Computed values

Within TASK, MgPbSe2 (space group P4/mmm, No. 123) is found to have an electronic DOS in a window of about ±0.2 eV centered on the Fermi energy of 0.178 states/eV per atom. The (010) facet of Sn3ScMg2 (space group Cmmm, No. 65) (21.4 Å film) was studied in DFT (r2SCAN), where its electronic DOS in a window of about ±0.2 eV centered on the Fermi energy equals 0.433 states/eV per atom. Within DFT-PBEsol, the (110) facet of CuIr8 (space group I4/mmm, No. 139) (11.4 Å film) is found to have an electronic DOS in a window of about ±0.2 eV centered on the Fermi energy of 1.292 states/eV per atom. HfAu2 (space group I4/mmm) (at 9 GPa) was studied in DFT (LDA), where its electronic DOS in a window of about ±0.2 eV centered on the Fermi energy equals 0.467 states/eV per atom and its mean Fermi velocity ⟨vF⟩ equals 3.000 10⁵ m/s. 2H-Au (-1% uniaxial strain along [11-20]) was studied in OFR2, where its electronic DOS in a window of about ±0.2 eV centered on the Fermi energy equals 0.291 states/eV per atom and its mean Fermi velocity ⟨vF⟩ equals 13.26 10⁵ m/s. Within optB88-vdW, NiAu5In4 (space group C2/m) is found to have an electronic DOS in a window of about ±0.2 eV centered on the Fermi energy of 0.429 states/eV per atom. Within AM05, Mo (-0.75% biaxial strain in the (111) plane) is found to have an electronic DOS in a window of about ±0.2 eV centered on the Fermi energy of 0.607 states/eV per atom, a mean Fermi velocity ⟨vF⟩ of 8.117 10⁵ m/s, an elastic strain energy of 2.530 meV per atom and a mean in-plane normal stress in the tension-positive convention of -3.407 GPa. Within DFT-PBEsol, Pt4GeS5 (space group R-3m, No. 166) is found to have an electronic DOS in a window of about ±0.2 eV centered on the Fermi energy of 0.446 states/eV per atom.